DFT results

## Li2PtO2 in Immm, No. 71
strained cells' levels (r²SCAN, without spin-orbit coupling) results
hole deformation potential Ξh: 2.2 eV